Calculated properties

Calculations on La5SrF17 (P1, No. 1) with r2SCAN shifted to the HSE06 gap yield a direct absorption edge (α = 1 μm⁻¹) of 9.02 eV, a calculated absorption threshold measured from the band-gap energy of 0.14 eV, a direct absorption edge (α = 10 μm⁻¹) of 9.22 eV, a direct contribution to the absorption coefficient at 589 nm of 0.00 per μm and an ideal PCE at 0.5 μm absorber thickness (direct transitions only) of 0.0 %. With r2SCAN shifted to the HSE06 gap, we obtain for silver metaphosphate (P2_1/c, No. 14) a direct absorption edge (α = 1 μm⁻¹) of 4.59 eV, a calculated absorption threshold measured from the band-gap energy of 0.77 eV, a direct absorption edge (α = 10 μm⁻¹) of 6.95 eV, a direct contribution to the absorption coefficient at 589 nm of 0.00 per μm and an ideal PCE at 0.5 μm absorber thickness (direct transitions only) of 0.0 %. With r2SCAN shifted to the HSE06 gap, we obtain for OsRbF8 (P4/nmm, No. 129) a direct absorption edge (α = 1 μm⁻¹) of 2.89 eV, a calculated absorption threshold measured from the band-gap energy of 0.01 eV, a direct absorption edge (α = 10 μm⁻¹) of 4.67 eV, a direct contribution to the absorption coefficient at 589 nm of 0.00 per μm and an ideal PCE at 0.5 μm absorber thickness (direct transitions only) of 1.2 %. Calculations on C3H7MnNO7 (P212121) with r2SCAN+U+rVV10 shifted to the HSE06 gap yield a direct absorption edge (α = 1 μm⁻¹) of 4.99 eV, a calculated absorption threshold measured from the band-gap energy of 0.06 eV, a direct absorption edge (α = 10 μm⁻¹) of 6.62 eV, a direct contribution to the absorption coefficient at 589 nm of 0.00 per μm and an ideal PCE at 0.5 μm absorber thickness (direct transitions only) of 0.0 %. With r2SCAN+rVV10 shifted to the HSE06 gap, we obtain for Fr2BrCl7 (I4/mmm, No. 139) a direct absorption edge (α = 1 μm⁻¹) of 2.90 eV, a calculated absorption threshold measured from the band-gap energy of 0.00 eV, a direct absorption edge (α = 10 μm⁻¹) of 2.93 eV, a direct contribution to the absorption coefficient at 589 nm of 0.00 per μm and an ideal PCE at 0.5 μm absorber thickness (direct transitions only) of 5.8 %. With r2SCAN shifted to the HSE06 gap, we obtain for LaCaNaF6 (P3, No. 143) a direct absorption edge (α = 1 μm⁻¹) of 9.74 eV, a calculated absorption threshold measured from the band-gap energy of 0.09 eV, a direct absorption edge (α = 10 μm⁻¹) of 9.89 eV, a direct contribution to the absorption coefficient at 589 nm of 0.00 per μm and an ideal PCE at 0.5 μm absorber thickness (direct transitions only) of 0.0 %. With r2SCAN shifted to the HSE06 gap, we obtain for RbAgCeF6 (P312) a direct absorption edge (α = 1 μm⁻¹) of 3.25 eV, a calculated absorption threshold measured from the band-gap energy of 0.21 eV, a direct absorption edge (α = 10 μm⁻¹) of 3.28 eV, a direct contribution to the absorption coefficient at 589 nm of 0.00 per μm and an ideal PCE at 0.5 μm absorber thickness (direct transitions only) of 1.7 %. With r2SCAN+rVV10 shifted to the HSE06 gap, we obtain for LiBaLaBr6 (P-31c) a direct absorption edge (α = 1 μm⁻¹) of 5.66 eV, a calculated absorption threshold measured from the band-gap energy of 0.09 eV, a direct absorption edge (α = 10 μm⁻¹) of 5.76 eV, a direct contribution to the absorption coefficient at 589 nm of 0.00 per μm and an ideal PCE at 0.5 μm absorber thickness (direct transitions only) of 0.0 %. With r2SCAN shifted to the HSE06 gap, we obtain for Li2GdTmF8 (I-4) (remark: 4f levels left out) a direct absorption edge (α = 1 μm⁻¹) of 10.16 eV, a calculated absorption threshold measured from the band-gap energy of 0.07 eV, a direct absorption edge (α = 10 μm⁻¹) of 11.70 eV, a direct contribution to the absorption coefficient at 589 nm of 0.00 per μm and an ideal PCE at 0.5 μm absorber thickness (direct transitions only) of 0.0 %. With r2SCAN+rVV10 shifted to the HSE06 gap, we obtain for PaRb2CsS4 (C2/m, No. 12) a direct absorption edge (α = 1 μm⁻¹) of 3.07 eV, a calculated absorption threshold measured from the band-gap energy of 0.19 eV, a direct absorption edge (α = 10 μm⁻¹) of 3.33 eV, a direct contribution to the absorption coefficient at 589 nm of 0.00 per μm and an ideal PCE at 0.5 μm absorber thickness (direct transitions only) of 4.0 %. Calculations on PtCuBa3O6 (C2/c, No. 15) with r2SCAN shifted to the HSE06 gap yield a direct absorption edge (α = 1 μm⁻¹) of 3.26 eV, a calculated absorption threshold measured from the band-gap energy of 0.04 eV, a direct absorption edge (α = 10 μm⁻¹) of 3.45 eV, a direct contribution to the absorption coefficient at 589 nm of 0.00 per μm and an ideal PCE at 0.5 μm absorber thickness (direct transitions only) of 2.4 %. With r2SCAN+rVV10 shifted to the HSE06 gap, we obtain for C20H14F2O3 (P-1, No. 2) a direct absorption edge (α = 1 μm⁻¹) of 3.96 eV, a calculated absorption threshold measured from the band-gap energy of 0.01 eV, a direct absorption edge (α = 10 μm⁻¹) of 4.08 eV, a direct contribution to the absorption coefficient at 589 nm of 0.00 per μm and an ideal PCE at 0.5 μm absorber thickness (direct transitions only) of 0.0 %. With r2SCAN shifted to the HSE06 gap, we obtain for GaInZnSeS3 (P1, No. 1) a direct absorption edge (α = 1 μm⁻¹) of 2.83 eV, a calculated absorption threshold measured from the band-gap energy of 0.07 eV, a direct absorption edge (α = 10 μm⁻¹) of 3.72 eV, a direct contribution to the absorption coefficient at 589 nm of 0.00 per μm and an ideal PCE at 0.5 μm absorber thickness (direct transitions only) of 6.7 %. With r2SCAN shifted to the HSE06 gap, we obtain for hafnium oxide (C2/m, No. 12) a direct absorption edge (α = 1 μm⁻¹) of 6.60 eV, a calculated absorption threshold measured from the band-gap energy of 0.41 eV, a direct absorption edge (α = 10 μm⁻¹) of 6.88 eV, a direct contribution to the absorption coefficient at 589 nm of 0.00 per μm and an ideal PCE at 0.5 μm absorber thickness (direct transitions only) of 0.0 %. Calculations on Sc2LiNaF8 (Cmmm, No. 65) with r2SCAN shifted to the HSE06 gap yield a direct absorption edge (α = 1 μm⁻¹) of 8.71 eV, a calculated absorption threshold measured from the band-gap energy of 0.25 eV, a direct absorption edge (α = 10 μm⁻¹) of 9.20 eV, a direct contribution to the absorption coefficient at 589 nm of 0.00 per μm and an ideal PCE at 0.5 μm absorber thickness (direct transitions only) of 0.0 %. Calculations on InZnF4 (P1, No. 1) with r2SCAN shifted to the HSE06 gap yield a direct absorption edge (α = 1 μm⁻¹) of 4.00 eV, a calculated absorption threshold measured from the band-gap energy of 0.29 eV, a direct absorption edge (α = 10 μm⁻¹) of 4.04 eV, a direct contribution to the absorption coefficient at 589 nm of 0.00 per μm and an ideal PCE at 0.5 μm absorber thickness (direct transitions only) of 0.0 %.